AuMn (Pm-3m) by PBE -> cell volume V 33.06 Å³, number of atoms in the cell 2
Pt2CoNiGa3Al3 (Pm) by PET-OMat-S (machine-learned potential) -> cell volume V (Z = 1) 152.4 Å³, volume per atom 15.24 Å³